1. CeLi2Na2O4 [C2/m, no. 12]: r2SCAN meta-GGA volume of the conventional unit cell (Z = 2) 240.3 Å³, volume per atom 13.35 Å³
2. U4O4Te3 [I4/mmm]: r2SCAN meta-GGA cell volume V 466.8 Å³, number of atoms in the cell 22
3. scheelite SrWO4 [I41/a]: DFT (PBEsol) volume of the conventional unit cell (24 atoms) 345.4 Å³, volume per atom 14.39 Å³
4. HgCdS2 [P-4m2, no. 115]: Stillinger-Weber (force field) cell volume 199.9 Å³, number of formula units Z 2
5. Si2BP [I-42d]: r2SCAN meta-GGA volume of the unit cell (16 atoms) 243.2 Å³
6. TaRuAu [I4mm]: N12 unit cell volume (6 atoms) 97.28 Å³, volume per atom 16.21 Å³
7. Pd3TeSe5 [R3, no. 146]: SevenNet-0 (machine-learned potential) unit cell volume (hexagonal axes) 580.0 Å³, number of atoms in the cell 27
8. SnIrKH6 [R3m, no. 160]: r2SCAN meta-GGA volume of the unit cell (hexagonal axes, 27 atoms) 363.4 Å³, volume per atom 13.46 Å³
9. K2PbSnBi2 [P3m1]: DFT-LDA unit cell volume (6 atoms) 217.3 Å³
10. RuI3 [R-3]: r2SCAN+rVV10 conventional cell volume (hexagonal axes, 24 atoms) 765.9 Å³
11. CuScSi [P-6m2, no. 187]: r2SCAN meta-GGA unit cell volume (Z = 2) 93.54 Å³, volume per atom 15.59 Å³
12. La2SeSAt2 [Cm, no. 8]: SCAN+rVV10 conventional cell volume (12 atoms) 449.8 Å³, volume per atom 37.48 Å³
13. In3AuCa2 [Cm, no. 8]: PET-OMat-S (machine-learned potential) unit cell volume 314.4 Å³, number of formula units Z 2
14. InAsO4 (indium arsenate) [C222_1, no. 20]: DFT (PBEsol) (remark: doubtful: it relaxed to a cell whose proportions differ from the given one's by over 8%) volume of the conventional unit cell (24 atoms) 355.4 Å³
15. Ru2TaZr [Fm-3m, no. 225]: DFT (PBEsol) unit cell volume (16 atoms) 257.6 Å³
16. ZnReNb2 [P4/mmm, no. 123]: HSEsol unit-cell volume (Z = 1) 63.17 Å³, volume per atom 15.79 Å³
17. MgZrO3 (magnesium zirconate) [Cm, no. 8]: r2SCAN meta-GGA volume of the unit cell 361.8 Å³, number of atoms in the cell 30
18. Ba2PtCu [R3m]: r2SCAN meta-GGA cell volume (hexagonal axes, Z = 3) 443.8 Å³, volume per atom 36.98 Å³
19. K2OsO6H4 [I4/m, no. 87]: r2SCAN+rVV10 volume of the conventional unit cell 283.1 Å³, number of atoms in the cell 26, volume per atom 10.89 Å³
20. AgInAu2Sn [P3m1]: PET-OMat-S (machine-learned potential) unit-cell volume 113.9 Å³, number of atoms in the cell 5, volume per atom 22.77 Å³
21. Al3Ru2 [I4/mmm, no. 139]: r2SCAN+rVV10+SOC unit-cell volume (10 atoms) 134.4 Å³
22. Al4As3Sb [Pm, no. 6]: PET-MAD-S 1.6 (machine-learned potential) cell volume 195.7 Å³, number of atoms in the cell 8
23. TiHfW2O8 [Pmmm, no. 47]: PET-MAD-S 1.6 (machine-learned potential) unit cell volume 136.2 Å³, number of formula units Z 1, volume per atom 11.35 Å³
24. Mg4Sn3GeAs8 [P1]: r2SCAN meta-GGA unit-cell volume 430.9 Å³, number of formula units Z 1, volume per atom 26.93 Å³